{"compound": "amorphous Ge33.33O66.67 (at.%)", "system": "chlorine on the oxygen site (Cl_O), mean of the individual site values", "method": "HSE06", "remark": "this method missed its lab check; a learned potential made the glass; only 2 of 6 sites gave a value", "vertical level above valence band (charge 0 to +1) [eV]": 1.57, "vertical level below conduction band (charge 0 to +1) [eV]": 3.70, "vertical level above valence band (charge 0 to -1) [eV]": 5.48, "vertical level below conduction band (charge 0 to -1) [eV]": -0.21, "vertical level above valence band (charge -1 to 0) [eV]": 1.49, "vertical level below conduction band (charge -1 to 0) [eV]": 3.73}
{"compound": "amorphous Sr20Ti20O60 (at.%)", "system": "carbon on the oxygen site (C_O), mean of the individual site values", "method": "HSE06", "remark": "this method missed its lab check; a learned potential made the glass", "vertical level above valence band (charge -2 to -1) [eV]": 2.15, "vertical level below conduction band (charge -2 to -1) [eV]": 2.66}
{"compound": "amorphous La18.18Si18.18O63.64 (at.%)", "system": "carbon on the silicon site (C_Si), mean of the individual site values", "method": "HSE06", "remark": "this method missed its lab check; a learned potential made the glass", "vertical level above valence band (charge -1 to 0) [eV]": 1.72, "vertical level below conduction band (charge -1 to 0) [eV]": 4.11, "vertical level above valence band (charge -1 to -2) [eV]": 5.80, "vertical level below conduction band (charge -1 to -2) [eV]": 0.02, "vertical level above valence band (charge -2 to -1) [eV]": 1.02, "vertical level below conduction band (charge -2 to -1) [eV]": 4.82}
{"compound": "amorphous ZrSiO4", "system": "interstitial B, mean over sites", "method": "HSE06", "remark": "this method missed its lab check; a learned potential made the glass; only 1 of 6 sites gave a value", "vertical level above valence band (charge +3 to +2) [eV]": 5.06, "vertical level below conduction band (charge +3 to +2) [eV]": 0.57, "vertical level above valence band (charge +2 to +1) [eV]": 5.42, "vertical level below conduction band (charge +2 to +1) [eV]": 0.23}
{"compound": "amorphous Hf18.18Si18.18N18.18O45.45 (at.%)", "system": "silver at an interstitial site (Ag_i), mean of the individual site values", "method": "HSE06", "remark": "this method missed its lab check in oxides; a learned potential made the glass", "vertical level above valence band (charge 0 to +1) [eV]": 2.07, "vertical level below conduction band (charge 0 to +1) [eV]": 2.31, "vertical level above valence band (charge 0 to -1) [eV]": 4.18, "vertical level below conduction band (charge 0 to -1) [eV]": 0.23, "vertical level above valence band (charge -1 to 0) [eV]": 2.20, "vertical level below conduction band (charge -1 to 0) [eV]": 2.19}
{"compound": "amorphous La20Al20O60 (at.%)", "system": "nitrogen on the oxygen site (N_O), mean of the individual site values", "method": "HSE06", "remark": "this method missed its lab check; a learned potential made the glass; only 2 of 6 sites gave a value", "vertical level above valence band (charge +1 to 0) [eV]": 3.98, "vertical level below conduction band (charge +1 to 0) [eV]": 1.23}
{"compound": "amorphous Si40N40O20 (at.%)", "system": "iridium on the silicon site (Ir_Si), mean of the individual site values", "method": "HSE06", "remark": "this method missed its lab check in oxides; a learned potential made the glass; often inside a band", "vertical level above valence band (charge 0 to +1) [eV]": 0.03, "vertical level below conduction band (charge 0 to +1) [eV]": 4.65}
{"compound": "amorphous Y40O60 (at.%)", "system": "hydrogen at an interstitial site (H_i), mean of the individual site values", "method": "HSE06", "remark": "this method missed its lab check; a learned potential made the glass", "vertical level above valence band (charge 0 to +1) [eV]": 3.26, "vertical level below conduction band (charge 0 to +1) [eV]": 1.88, "vertical level above valence band (charge -1 to 0) [eV]": 0.09, "vertical level below conduction band (charge -1 to 0) [eV]": 5.05}
{"compound": "amorphous Al42.86N14.29O42.86 (at.%)", "system": "hydrogen at an interstitial site (H_i), mean of the individual site values", "method": "HSE06", "remark": "this method missed its lab check in oxides; a learned potential made the glass; only 3 of 6 sites gave a value", "vertical level above valence band (charge 0 to -1) [eV]": 4.30, "vertical level below conduction band (charge 0 to -1) [eV]": 0.25}
{"compound": "amorphous Nb28.57O71.43 (at.%)", "system": "fluorine at an interstitial site (F_i), mean of the individual site values", "method": "HSE06", "remark": "this method missed its lab check; a learned potential made the glass", "vertical level above valence band (charge 0 to -1) [eV]": 2.85, "vertical level below conduction band (charge 0 to -1) [eV]": 1.46}